First-principles data

At the r2SCAN+rVV10 level, triclinic C10H12IN3 (P-1) shows an I 5p PDOS per atom integrated over occupied states of 5.7 and a mean energy of the filled iodine 5p states measured from the valence band edge of -0.12 eV.

According to GGA-PBEsol, a neutral Al-on-Cu antisite (next to 8 Al and 3 Cu) in Ni2Cu4Al9 (P-3m1) (45-atom cell) has an electronic density of states near the Fermi level (within about 0.4 eV) of 0.274 states/eV per atom.

According to r2SCAN + SOC, holes in K2ZnH4 (Pnma) has a Seebeck coefficient S at T = 600 K and doping concentration 1e+18 cm⁻³ of 723 μV/K, a Seebeck coefficient S at T = 600 K and doping concentration 1e+19 cm⁻³ of 525 μV/K, a Seebeck coefficient S at T = 600 K and doping concentration 1e+20 cm⁻³ of 328 μV/K and a Seebeck coefficient S at T = 600 K and doping concentration 1e+21 cm⁻³ of 140 μV/K.

According to r²SCAN, a monoclinic Mn2Au5(112) slab (C2/m) (Mn2Au5-terminated, with Mn2Au5 beneath) has a μ_loc (topmost Mn atoms) of 4.41 Bohr magnetons.